Formula & Symmetry & Case & Theory & Remark & Result \\
\hline
C$_{17}$H$_{15}$BrO & C2, no. 5 & - & r²SCAN+rVV10 & - & electric field gradient V$_{zz}$ at O -16.4 ×10²¹ V/m²; O-site field-gradient asymmetry parameter 0.37; magnitude of C$_{Q}$(O) 10.1 MHz; highest ν$_{NQR}$(O) 2.97 MHz; electric field gradient V$_{zz}$ at Br 72.8 ×10²¹ V/m²; Br-site field-gradient asymmetry parameter 0.08 \\
Bi$_{4}$As$_{2}$S$_{3}$ & P$\bar{3}$m1, no. 164 & - & HSE06 with spin–orbit coupling & - & S$_{undoped}$(300 K) with DOS scattering -135 μV/K; S$_{undoped}$(600 K) with DOS scattering -90 μV/K; S$_{undoped}$(900 K) with DOS scattering -109 μV/K \\
La$_{4}$Ir$_{2}$Cu & C2/m, no. 12 & - & DFT (r2SCAN) & - & n(La 5d) per atom summed over filled states 2.1; La 5d-band center vs. E$_{F}$ (occupied states) -2.10 eV; n(La 4f) per atom summed over filled states 0.2; La 4f-band center vs. E$_{F}$ (occupied states) -2.24 eV; n(Ir 5d) per atom summed over filled states 8.0; Ir 5d-band center vs. E$_{F}$ (occupied states) -2.77 eV \\
nickelphosphide (trinickel phosphide) & - & - & DFT (r2SCAN) & - & 11 component of the elastic stiffness tensor in Voigt notation 285 GPa; 12 component of the elastic stiffness tensor in Voigt notation 194 GPa; 13 component of the elastic stiffness tensor in Voigt notation 184 GPa; 33 component of the elastic stiffness tensor in Voigt notation 299 GPa; 44 component of the elastic stiffness tensor in Voigt notation 69.1 GPa; 66 component of the elastic stiffness tensor in Voigt notation 80.6 GPa \\
ordered AgIn$_{0.5}$Ga$_{0.5}$F$_{3}$ & C2/m, no. 12 & - & r²SCAN+SOC & - & direction-averaged hole mass m$_{h}$ (harmonic mean) 1.197 mₑ \\
Sc$_{4}$PdAu$_{3}$Ag$_{4}$ & Imm2, no. 44 & - & DFT (PBEsol) & - & volume per atom 18 Å^3/atom \\
SrCoB & P4/nmm, no. 129 & - & r²SCAN+rVV10 & - & plasma frequency 1.95 eV; rms electron group velocity at E$_{F}$ 3.74 ×10⁵ m/s; bulk resistivity × electron mean free path 52.6 ×10⁻¹⁶ Ω m²; lowest plasma frequency ω$_{p}$ 1.49 eV; maximum plasma frequency 2.14 eV; resistivity–mean free path product along the best axis 46.0 ×10⁻¹⁶ Ω m² \\
BaSr$_{2}$Sc$_{2}$O$_{6}$ & I4/mmm, no. 139 & Bi substituting for Sr (BiSr), substituted fraction x = 1/6 & DFT (PBEsol) & - & calculated energy gap between occupied and unoccupied states 0.000 eV \\
ScZr2In & I4/mmm & - & DFT (PBEsol) & - & E$_{f}$ -0.3 eV/atom \\
HfLiZn & P-6m2 & on the lattice of HfCuZn & MS0 & - & density of states N(E) averaged over approximately E$_{F}$ ± 0.2 eV 0.829 states/eV per atom; mean Fermi velocity ⟨v$_{F}$⟩ 2.981 10⁵ m/s \\
Fm-3m CaF2(111) on F-43m BAs(110) & - & - & r²SCAN+rVV10 & - & ideal work of separation (W$_{sep}$) 0.657 J m⁻²; shortest interatomic distance across the interface 1.46 Å; interface dipole barrier -1.46 eV \\
Al$_{0.25}$Ga$_{0.75}$N on (0001) GaN with Sb substitution for N at the interface & - & 2D concentration of 2.85×10¹⁴ atoms per cm² & hybrid DFT (HSE06) & - & substitutional impurity energy on the nitrogen site in the bulk region of GaN, referenced to the principal interface site 0.03 eV; energy difference ΔE when replacing N in the fourth GaN atomic layer, measured from the main interface site 0.00 eV; energy at the N site in the second atomic layer of GaN relative to the main interface site 0.02 eV; substitutional impurity energy on the nitrogen site in the bulk region of Al$_{0.25}$Ga$_{0.75}$N, referenced to the principal interface site 0.43 eV \\
Y4AuO7 & C2/m & - & DFT (r2SCAN) & - & calculated density 6.70 g cm⁻³ \\
Ra$_{2}$YIrO$_{6}$ & Fm$\bar{3}$m, no. 225 & 193Ir Mössbauer spectroscopy & DFT (r2SCAN) & - & Ir IS vs. Ir metal -0.18 mm/s; quadrupolar splitting for Ir 0.00 mm/s \\
Mg$_{2}$ZnS$_{3}$ & Cc, no. 9 & n-type carriers & HSE06 with spin–orbit coupling & - & Seebeck coefficient at 900 K and a carrier concentration of 1e+18 cm⁻³ -462 μV/K; Seebeck coefficient at 900 K and a carrier concentration of 1e+19 cm⁻³ -269 μV/K; Seebeck coefficient at 900 K and a carrier concentration of 1e+20 cm⁻³ -112 μV/K \\
NaAgS & Cmme, no. 67 & - & TM & doubtful: it relaxed to a cell whose proportions differ from the given one's by over 8% & E$_{f}$ -0.6 eV/atom \\
ZrPd & P4/nmm & on the lattice of NbPd & DFT (PBEsol) & - & bulk modulus K 216 GPa \\
Ti$_{3}$Pd$_{2}$Zn & P4mm, no. 99 & - & DFT (r2SCAN) & - & bulk modulus K 146 GPa \\
cubic Ge(100) covered by hexagonal Ti(10$\bar{1}$1) & - & - & r²SCAN+rVV10 & - & shortest interatomic distance across the interface 2.54 Å; interface dipole barrier -0.270 eV \\
Sc$_{3}$As$_{2}$S & P$\bar{3}$m1, no. 164 & - & DFT (r2SCAN) & - & a 3.815 Å; unit cell dimension c 9.331 Å; calculated density 4.473 g cm⁻³; mean NN distance 2.689 Å; shortest S–neighbor distance in the first coordination shell 2.689 Å; maximum distance from S to its first-shell neighbors 2.689 Å \\
Tm$_{3}$Sb & P4$_{2}$/n, no. 86 & 121Sb Mössbauer spectroscopy & r²SCAN+rVV10 & - & δ$_{IS}$ (Sb, rel. to InSb) 2.00 mm/s; Mössbauer quadrupole coupling of antimony 1.23 mm/s; electric field gradient V$_{zz}$ at Sb -2.80 ×10²¹ V/m²; Sb-site field-gradient asymmetry parameter 0.30 \\
monoclinic ZrO$_{2}$(110) covered by hexagonal BaAg$_{5}$(10$\bar{1}$0) & - & - & r²SCAN+rVV10 & this method failed a lab check: work of separation & ideal work of separation (W$_{sep}$) 0.98 J m⁻² \\
Pb2ZnO2I2 & C2/m & - & r²SCAN+rVV10 & - & volume per atom 24 Å^3/atom \\
Li$_{4}$Sc$_{3}$NpTe$_{8}$ & R$\bar{3}$m, no. 166 & - & r²SCAN+rVV10 & - & calculated electronic band gap 0.3 eV \\
NbWPd & P4/nmm, no. 129 & - & DFT (r2SCAN) & - & E$_{f}$ -0.2 eV/atom \\
olivine magnesium manganese orthosilicate & - & T = 300 K & r²SCAN+U & - & phonon thermal conductivity in the a direction inside one 100 nm grain 2.6 W/m-K; single-grain lattice thermal conductivity κ$_{l}$ (b axis, 100 nm grain) 5.3 W/m-K; intragrain lattice thermal conductivity along c for a grain size of 100 nm 5.4 W/m-K \\
CsTlAg$_{2}$Br$_{4}$ & I222, no. 23 & - & hybrid DFT (HSE06) & doubtful: this method may have relaxed the cell to another structure than the given one & calculated min. direct gap 4.178 eV; polycrystalline shear modulus in the Voigt-Reuss-Hill approximation 2.17 GPa; Young's modulus (Voigt–Reuss–Hill average) 5.92 GPa \\
Ca4LuO(BO3)3 & Cm & - & DFT (r2SCAN) & - & root mean square displacement (RMSD) of Ca along the crystallographic a axis at 298 K 0.086 Å; rms displacement u$_{rms}$ of Ca along [010] at T = 298 K 0.106 Å; rms thermal displacement of Ca atoms parallel to c at 298 K 0.084 Å; root mean square displacement (RMSD) of Lu along the crystallographic a axis at 298 K 0.068 Å; rms displacement u$_{rms}$ of Lu along [010] at T = 298 K 0.088 Å; rms thermal displacement of Lu atoms parallel to c at 298 K 0.067 Å \\
Rb$_{2}$TaCl$_{4}$F$_{2}$ & C2/m, no. 12 & - & r²SCAN+rVV10 & - & site-averaged Ta spin moment (incl. induced contributions) 1 Bohr magnetons \\
Tl2TiO3 & Pnma & - & SevenNet-l3i5 (machine-learned potential) & - & volume per atom 21 Å^3/atom \\
Ti4MoC5 & R-3m & - & DFT (r2SCAN) & - & wavelength of the dip in reflectivity 670 nm; reflectivity at the bottom of the spectral dip 41 % \\
In2Nb6VCl18 & R-3 & - & r²SCAN+U & - & magnetic moment per atom 0.1 μB per atom \\